Q: What does r2SCAN+D3(BJ)-ATM+SOC give for In5P4Sb in No. 44 ((100) in-plane biaxial strain of -3.6%, no out-of-plane cell relaxation)?
A: The strain energy E_s is 36.18 meV per atom and the average in-plane normal stress (+ tensile, − compressive) is -6.385 GPa.

Q: What does MACE-MPA-0 (machine-learned potential) give for Sc2InS in No. 160 ([0001], [1-100] shear strain component = +2.25%)?
A: The strain energy E_s is 1.542 meV per atom and the tangential stress is 1.044 GPa.

Q: What does r²SCAN give for Mg3ZnO4 in Pm-3m (-4.5% uniaxial strain along [111])?
A: The strain energy E_s is 20.10 meV per atom and the uniaxial stress σ (positive in tension) is -14.77 GPa.

Q: What does GGA-PBEsol give for Ga2S2Te in No. 109 (uniaxial strain ∥ [100]: +1%)?
A: The strain energy E_s is 0.338 meV per atom and the uniaxial stress σ (positive in tension) is 0.529 GPa.

Task: estimate the r2SCAN+D3(BJ) result for chalcopyrite CuAlS2 (uniaxial strain ∥ [001]: +1%).
Answer: strain energy E_s 0.374 meV per atom and uniaxial stress σ (positive in tension) 0.671 GPa

Q: What does r2SCAN+rVV10 give for scheelite-type CaMoO4 in I41/a (+2% uniaxial strain along [001], other dimensions held)?
A: The strain energy E_s is 1.727 meV per atom and the uniaxial stress σ (positive in tension) is 2.599 GPa.

Task: estimate the GGA-PBEsol result for Al3GaO4 in No. 1 (under uniaxial strain of +2.4% in the [001] direction, other dimensions fixed).
Answer: strain energy E_s 4.676 meV per atom and uniaxial stress σ (positive in tension) 4.136 GPa

Q: What does SCAN give for Al2PAs in No. 160 ((0001) in-plane biaxial strain of +2.25%, no out-of-plane cell relaxation)?
A: The strain energy E_s is 13.51 meV per atom and the average in-plane normal stress (+ tensile, − compressive) is 4.268 GPa.

Task: estimate the PET-OMAD-S (machine-learned potential) result for Mg4ZnO5 in No. 166 (-1.6% (0001) biaxial strain).
Answer: strain energy E_s 6.160 meV per atom and average in-plane normal stress (+ tensile, − compressive) -6.645 GPa

Task: estimate the r2SCAN+SOC result for Cs2UO2Cl4 in No. 12 (+4.5% (010) biaxial strain).
Answer: strain energy E_s 9.048 meV per atom and average in-plane normal stress (+ tensile, − compressive) 1.004 GPa

Task: estimate the r2SCAN+rVV10 result for GeBi2Te4 in No. 166 (uniaxial strain ∥ [1-100]: -3.6%).
Answer: strain energy E_s 8.028 meV per atom and uniaxial stress σ (positive in tension) -2.160 GPa

Q: What does r2SCAN+D3(BJ) give for Sr2SnO4 in No. 64 (-1% (100) biaxial strain)?
A: The strain energy E_s is 2.400 meV per atom and the average in-plane normal stress (+ tensile, − compressive) is -2.641 GPa.